Compound  Space group  System  Functional  Remark  Result
NbO  Pm-3m, No. 221  +1% uniaxial strain along [111], other dimensions held  HSE06  without LO-TO splitting  highest Γ-point phonon frequency 498 1/cm
Ir8Ag  I4/mmm, No. 139  -  SevenNet-l3i5 (machine-learned potential)  -  formation enthalpy 0.13 eV atom⁻¹
NiCo2Mn3(PO4)6  P1, No. 1  -  r2SCAN+U  -  ΔE_hull 38 meV atom⁻¹; mass density 3.65 g/cm3
RbKOsCl6  P312, No. 149  -  r2SCAN+rVV10  -  electron band mass 25.00 m_e
MgVNi14  P4/mmm, No. 123  -  r²SCAN  -  magnitude of e²qQ/h at the V site 1.12 MHz; max. NQR freq. (V) 0.240 MHz
Li2BaBe4O6  P4/ncc, No. 130  -  r²SCAN  -  ΔE_hull 0.0 meV atom⁻¹; cohesive energy (E_coh) 5.63 eV atom⁻¹; mass density 4.02 g/cm3
MoRuRhIr  Pmmm, No. 47  -  r²SCAN  -  spectral position of the reflectivity minimum 520 nm; R_min at the reflectivity dip 69 %
RbZn(HSeO3)2Cl  P2/c, No. 13  at 300 K  r²SCAN  -  median free path of the heat carriers 12 nm; median v_g (heat carriers) 1.7 km/s; median lifetime of heat-carrying phonons 5.9 ps